Cd3HgSe4 (No. 38) was studied in CHGNet 0.3.0 (machine-learned potential), where its volume of the conventional unit cell (16 atoms) equals 482.3 Å³. Ba2PtZn (No. 160) was studied in r2SCAN+rVV10, where its volume of the conventional unit cell (hexagonal axes) equals 440.2 Å³ and its number of atoms in the cell equals 12. Within rev-vdW-DF2, Zr2GeAsTe2 (No. 115) is found to have a volume of the conventional unit cell (Z = 1) of 131.6 Å³. Within PET-MAD-S 1.6 (machine-learned potential), TaNb2Si6 (No. 1) is found to have a volume of the conventional unit cell (18 atoms) of 259.2 Å³.